First-principles data

intermetallic La2Co2Zn3 (space group C2/m, no. 12) was studied in r2SCAN meta-GGA, where its atomic volume equals 19.2 Å3/atom.

the intermetallic CoGa2 (010) surface (space group Fddd, no. 70) (6.5 Å thick layer) was studied in optPBE-vdW, where its theoretical band-gap energy equals 0.00 eV.

Rb3InS3 (rubidium indium sulfide) (space group C2/m, no. 12) was studied in r2SCAN+rVV10, where its K_0 equals 22 GPa.

Sc3CuO (scandium copper oxide) (space group Cmcm, no. 63) (uniaxial strain ∥ [100]: -1%) was studied in WC, where its density of states within about 0.2 eV of the Fermi energy equals 0.866 states/eV per atom.

Within r2SCANh, HgTa4O11 (mercury tantalum oxide) (space group C2/c, no. 15) is found to have a theoretical E_g^dir of 4.37 eV, a theoretical band gap in the presence of spin-orbit coupling of 4.31 eV, a ρ of 9.31 g cm⁻³ and a signed distance to the hull of all other phases (positive above) of 2 meV per atom.

The (010) surface of ZnInAsTe (space group Pmm2) was studied in r2SCAN meta-GGA, where its surface energy σ equals 0.41 J m-2.

Within r2SCAN+rVV10, Al3Te4 (aluminum telluride) (space group R-3m, no. 166) is found to have a Bader volume averaged over Al sites of 9.7 Å3 and a Bader volume averaged over Te sites of 39.9 Å3.

Within r2SCAN+U, NbV3O8 (niobium vanadium oxide) (space group Cm, no. 8) (temp. 300 K) is found to have a phonon thermal conductivity along the a axis of 5.2 W/(m·K), a LTC along the b-axis of 8.6 W/(m·K) and a lattice thermal conductivity along the c axis of 5.4 W/(m·K).